First-principles data

| Compound | Symmetry | Theory | Result |
|---|---|---|---|
| strontium iron oxide Sr6Fe5O15 | P1, No. 1 | r2SCAN+U | G-modulus 50.7 GPa; modulus of elasticity 130 GPa; Poisson ratio (ν) 0.28; mass density 5.01 g/cm^3; bulk modulus B 95.7 GPa; AU 0.63 |
| cesium rubidium silver phosphide Cs3RbAg2P2 | Pm, No. 6 | r2SCAN+rVV10 | EFG tensor eigenvalue Vzz for Rb -2.94 ×10²¹ V/m²; quadrupole asymmetry parameter for rubidium 0.04; magnitude of the Rb quadrupole coupling constant 9.50 MHz; highest nuclear quadrupole resonance frequency of rubidium 4.75 MHz; EFG tensor eigenvalue Vzz for Ag -23.4 ×10²¹ V/m²; quadrupole asymmetry parameter for silver 0.06 |
| bismuth indium sulfide BiInS2 | P3m1, No. 156 | r2SCAN shifted to the HSE06 gap with spin–orbit coupling | theoretical absorption onset energy minus bandgap 0.00 eV; direct optical absorption onset E_onset at 10 μm⁻¹ 1.64 eV; linear absorption coefficient (direct transitions, 589 nm) 29 per μm; photovoltaic efficiency limit of a 0.5 μm film from direct optical transitions 31.5 % |
| La4TeS3 | P6_3/mmc, No. 194 | r2SCAN+rVV10 | elastic stiffness constant C11 116 GPa; elastic stiffness constant C12 54.8 GPa; elastic stiffness constant C13 62.5 GPa; elastic stiffness constant C33 118 GPa; elastic stiffness constant C44 63.2 GPa |